Within r²SCAN+U, MgMo2O2(PO4)2 (space group No. 2) is found to have a separation of the two highest valence bands in the VBM spin channel of 0.19 eV.
CsTmSnCl6 (space group P312) was studied in r²SCAN+rVV10 (remark: 4f levels left out), where its energy above the convex hull equals 55 meV atom⁻¹, its ρ equals 3.26 g/cm^3 and its DFT+SOC formation energy equals -2.119 eV per atom.
Si→S substitution at the Ti5Si3(0001)/Si(111) junction interface (areal density 1.95 × 10¹⁴ cm⁻²) was studied in DFT-r2SCAN (remark: another sort of site lies lower; the contact is strongly strained; a lone dopant may differ; an idealized interface; this method failed its lab check), where its relative energy when substituting for Si in the bulk-like region of Si (main interface site = 0) equals 3.08 eV, its relative energy ΔE (Si site, Si atomic layer 6, main interface site = 0) equals 2.93 eV, its relative energy (Si site in the 3rd Si atomic layer vs. main interface site) equals 2.24 eV, its energy change on moving the impurity from the main interface site to a substitutional site in the first silicon atomic layer equals 0.96 eV, its E(Si site, 1st atomic layer of Ti5Si3) − E(main interface site) equals 0.81 eV and its E_rel (Si site, Ti5Si3 atomic layer 2, main interface site = 0) equals 0.00 eV.
Rh2IrPt9 (space group No. 123) was studied in r²SCAN+SOC, where its iridium orbital moment m_orb for S ∥ a equals 0.001 Bohr magnetons.
ZnCrP2O7 (space group P-1) was studied in r²SCAN+U, where its mean Zn Bader volume equals 9.1 Å3, its mean Cr Bader volume equals 11.5 Å3, its mean P Bader volume equals 2.7 Å3 and its mean O Bader volume equals 13.7 Å3.
Within HSE06+SOC, CB electrons in Ag3AsS4 (space group No. 31) is found to have a peak thermoelectric power factor per relaxation time at 900 K for a thermopower magnitude of 100 μV/K or more of 8.5 ×10¹⁰ W/(m K² s).
MgPt8 (space group No. 139) was studied in EAM (force field), where its stiffness matrix element C44 equals 70.75 GPa, its VRH Poisson's ratio equals 0.396, its longitudinal acoustic velocity (polycrystalline average) equals 4.038 km s⁻¹, its shear sound speed (polycrystalline) equals 1.673 km s⁻¹ and its Debye temperature derived from elastic moduli equals 227.1 K.
Within r²SCAN+U, Ba3CoTa2O9 (space group No. 164) is found to have a Curie–Weiss temperature of -2.8 K.
A nearest-neighbor C_{B}–Al_{B} pair in h-BN was studied in DFT-HSE06, where its defect magnetic moment μ in the q = +1 state equals 0 Bohr magnetons, its defect magnetic moment μ in the q = 0 state equals 1 Bohr magnetons and its defect magnetic moment μ in the q = -1 state equals 0 Bohr magnetons.
Within DFT-r2SCAN, the (11-20) face of BaSnSi3O9 (space group No. 188) (top layer half a layer of Si2O4, then O, from the bulk band edges) is found to have a surface electron affinity of 3.37 eV.
LiCu2ZnTe4 (space group No. 121) was studied in r²SCAN+rVV10, where its magnetic moment per atom equals 0.00 μB per atom.
Within DFT-r2SCAN, RhPdAl (space group No. 107) is found to have a DOS at the Fermi level of 0.47 per eV per atom.
Within DFT-r2SCAN, Ni3Cu (space group No. 221) is found to have a shear modulus of 88 GPa and an elastic modulus of 231 GPa.
Within DFT-r2SCAN, Ca2Ag3Ga2 (space group No. 12) is found to have an absorptive part of the interband relative permittivity at 0.5 eV of 60, an absorptive part of the interband relative permittivity at 0.75 eV of 59, an absorptive part of the interband relative permittivity at 1 eV of 50, an absorptive part of the interband relative permittivity at 1.25 eV of 40, an absorptive part of the interband relative permittivity at 1.5 eV of 23 and an absorptive part of the interband relative permittivity at 2 eV of 13.
LaNi4In (space group Cmmm) was studied in DFT-r2SCAN, where its absorptive part of the interband relative permittivity at 3 eV equals 10 and its absorptive part of the interband relative permittivity at 5 eV equals 7.2.
Li3NiIn2O6 (space group No. 12) was studied in DFT-HSE06, where its computed band gap equals 1.97 eV.
Within DFT-r2SCAN, LaPt2ZnGa (space group No. 119) is found to have an intraband plasma frequency of 5.39 eV, an rms band velocity at the Fermi level of 6.41 ×10⁵ m/s, a λ × ρ_0 of 11.3 ×10⁻¹⁶ Ω m², a minimum unscreened plasma frequency of 4.24 eV, a largest principal plasma frequency of 5.88 eV and a figure of merit ρλ along the optimal transport axis of 9.35 ×10⁻¹⁶ Ω m².
Pnma CaSc2O4(001) covered by P-4m2 HgCdTe2(001) [zincblende (100)] was studied in r²SCAN+rVV10 with HSE06 band edges, where its VBM of the film relative to the substrate equals 2.02 eV and its CBM of the film relative to the substrate equals -2.75 eV.
a Sc contact to InAlP2(001) was studied in DFT-r2SCAN, where its interfacial energy σ equals -2.62 J/m^2.
ordered In0.5Ga0.5Se (space group No. 156) was studied in PBEsol+D3(BJ), where its hole effective mass (harmonic mean over directions) equals 0.178 m₀.
Ir2GaAl3 (space group Pmc21) was studied in DFT-r2SCAN (remark: metallic, and in good metals electrons carry most of the heat), where its K/G equals 2.01, its longitudinal elastic wave velocity (v_l) equals 5.34 km s⁻¹, its speed of sound (transverse waves) equals 2.92 km s⁻¹, its average elastic wave velocity v_m equals 3.25 km s⁻¹, its Debye temperature (Θ_D) equals 395 K and its κ_ph,min equals 1.0 W/m·K.
Hole transport in Sr4SbAsO (space group No. 107) was studied in HSE06+SOC, where its 900 K Seebeck coefficient when doped to 1e+18 carriers per cubic centimeter equals 618 uV/K, its 900 K Seebeck coefficient when doped to 1e+19 carriers per cubic centimeter equals 421 uV/K, its 900 K Seebeck coefficient when doped to 1e+20 carriers per cubic centimeter equals 231 uV/K and its 900 K Seebeck coefficient when doped to 1e+21 carriers per cubic centimeter equals 88 uV/K.
Within DFT-HSE06, ordered AlP0.2Sb0.8 (space group No. 160) is found to have a V/N of 27.5 Å³/atom.
Ni2NbBO6 (space group No. 62) was studied in r²SCAN+U, where its phonon free energy at 50 K equals 84 meV atom⁻¹, its phonon free energy at 100 K equals 83 meV atom⁻¹, its phonon free energy at 200 K equals 77 meV atom⁻¹, its phonon free energy at 298 K equals 65 meV atom⁻¹, its phonon free energy at 600 K equals -5 meV atom⁻¹ and its phonon free energy at 1000 K equals -151 meV atom⁻¹.
Ba3RuO6 (space group No. 14) was studied in DFT-r2SCAN, where its magnetic moment per atom equals 0.00 μB per atom.
Within DFT-r2SCAN, Au2NbVS4 (space group No. 187) is found to have a magnetic moment per atom of 0.00 μB per atom.
Within DFT-r2SCAN, kesterite-type Cu2MgSnSe4 is found to have a formation enthalpy of -0.61 eV per atom.
TlIn2PaSe4 (space group P2/m) was studied in r²SCAN+rVV10, where its PDOS(E_F) of thallium 6s orbitals per eV per atom of Tl equals 0.042, its PDOS(E_F) of thallium 6p orbitals per eV per atom of Tl equals 0.14, its PDOS(E_F) of indium 5s orbitals per eV per atom of In equals 0.43, its PDOS(E_F) of indium 5p orbitals per eV per atom of In equals 0.018, its PDOS(E_F) of protactinium 6d orbitals per eV per atom of Pa equals 0.47 and its PDOS(E_F) of protactinium 5f orbitals per eV per atom of Pa equals 0.84.
Electrons in KMgH9C2O10 (space group P-1) was studied in r²SCAN+SOC, where its 600 K Seebeck coefficient when doped to 1e+18 carriers per cubic centimeter equals -516 uV/K, its 600 K Seebeck coefficient when doped to 1e+19 carriers per cubic centimeter equals -319 uV/K and its 600 K Seebeck coefficient when doped to 1e+20 carriers per cubic centimeter equals -141 uV/K.
C36H30Br2MnO2P2 (space group No. 1) was studied in r²SCAN+rVV10, where its electron effective mass m_e* (11° off the b-axis) equals 8.3 m₀ and its effective mass of electrons at an angle of 13° to the crystallographic a axis equals 13 m₀.
TaV3Te8 (space group No. 187) was studied in r²SCAN+rVV10, where its formation enthalpy equals -0.41 eV per atom.
Ti3Al5 (space group No. 123) was studied in BEEF-vdW, where its V/N equals 16.2 Å³/atom.